Calculated properties

r²SCAN+rVV10 gives a film of ZnAs2(100) on Bi2TeO6(010) a work of separation of 1.11 J/m², a shortest distance across of 1.94 Å and an interface dipole of -1.25 eV.

r²SCAN+rVV10 predicts that Fm-3m LiF(100) on Fm-3m BaO(100) has a work of separation of 0.647 J/m², a shortest distance across of 2.02 Å and an interface dipole of 0.995 eV.

r²SCAN+rVV10 gives a film of CsF(110) on cubic CdSe(110), fit 3 a work of separation of 0.665 J/m², a shortest distance across of 2.26 Å and an interface dipole of -2.52 eV.

r²SCAN+rVV10 gives a film of Cu3PSe4(010) on CuPN2(110) a work of separation of 0.877 J/m², a shortest distance across of 1.94 Å and an interface dipole of -0.529 eV.